formula & space group & theory & result \\
\hline
orthorhombic HfWO5 & Pmn2_1 & r²SCAN & unit cell volume (Z = 2) 199.3 Å³ \\
SrB2S4 & I4/m & r²SCAN & unit cell volume 274.1 Å³; number of atoms in the cell 14 \\
InCu3O2 & R-3m & PBE & unit cell volume (hexagonal axes, Z = 3) 299.7 Å³ \\
rhombohedral CdPbSTe & R3m & PBEsol & unit cell volume (hexagonal axes, 12 atoms) 311.8 Å³ \\
double perovskite MgLa2GeO6 & - & r²SCAN & unit cell volume (hexagonal axes, 30 atoms) 351.9 Å³ \\
monoclinic Ta3WAs4 & Cc & MACE-MPA-0 (machine-learned potential) & unit cell volume (Z = 4) 549.8 Å³ \\
rhombohedral ordered InSe0.5S0.5 & R3m & SevenNet-l3i5+D3(BJ) (machine-learned potential) & unit cell volume (hexagonal axes, 12 atoms) 339.9 Å³; volume per atom 28.33 Å³ \\
hexagonal BaSn2 & P6/mmm & SOGGA11 & unit cell volume 115.7 Å³; number of formula units Z 1; volume per atom 38.56 Å³ \\
La2Pd4In5 & Fmmm & r²SCAN & unit cell volume (44 atoms) 1005 Å³ \\
tetragonal SmBiOS2 & P4/nmm & r²SCAN+rVV10 & unit cell volume (Z = 2) 217.6 Å³; volume per atom 21.76 Å³ \\
tetragonal ScNi2As2 & P4/nmm & r²SCAN & unit cell volume (Z = 2) 150.1 Å³ \\
tetragonal PbSbO2Br & I4mm & rev-vdW-DF2 & unit cell volume 197.6 Å³; number of formula units Z 2; volume per atom 19.76 Å³ \\
HgZn2SeTe2 & P3m1 & PET-MAD-S 1.6 (machine-learned potential) & unit cell volume (Z = 1) 172.9 Å³ \\
rhombohedral Cs3WO3F3 & R3 & PET-OMat-S (machine-learned potential) & unit cell volume (hexagonal axes, Z = 3) 683.0 Å³ \\
orthorhombic In2Al3P2As3 & Imm2 & SevenNet-0 (machine-learned potential) & unit cell volume 489.4 Å³; number of formula units Z 2; volume per atom 24.47 Å³ \\
tetragonal UIrPtAlSi & P4/nmm & r²SCAN & unit cell volume 175.8 Å³; number of atoms in the cell 10 \\